Task: estimate the r²SCAN result for FeKOS (space group Cmcm, #63).
Answer: G 26 GPa and Young's modulus 63 GPa

Task: estimate the r²SCAN result for Ge$_{3}$Sr$_{2}$Zn$_{5}$ (space group P4mm, #99).
Answer: G 41.3 GPa, Young's modulus 102 GPa, Poisson's ratio 0.24, crystal density 6.00 g/cm³, hydrostatic bulk modulus 64.6 GPa and Ranganathan–Ostoja-Starzewski anisotropy index 0.05

Q: What does r²SCAN give for AlTcTi$_{2}$ (space group Fm$\bar{3}$m, #225)?
A: The G is 72 GPa and the Young's modulus is 188 GPa.

Q: What does r2SCAN+rVV10 give for Rb$_{2}$WSe$_{4}$ (rubidium tetraselenotungstate) (space group Pnma, #62)?
A: The G is 9.7 GPa, the Young's modulus is 24.5 GPa, the Poisson's ratio is 0.27, the crystal density is 4.83 g/cm³, the hydrostatic bulk modulus is 17.5 GPa and the Ranganathan–Ostoja-Starzewski anisotropy index is 0.39.